Computed values

the study of a defect in HSE06 (with r2SCAN's lattice and size correction) gives As_{Sn} in Zn2SnSiAs4 (space group I-4) a HSE06 donor ionization energy of 0.53 eV, an EA − E_VBM of the defect (HSE06) of 1.24 eV and a deepest defect level from the nearest band edge (HSE06) of 0.53 eV.
a hydrogen-like model (on r2SCAN's band mass) gives interstitial Cu in Ag2MgGeO4 (space group I-4) (remark: a hydrogen-like estimate) a HSE06 donor ionization energy of 0.05 eV.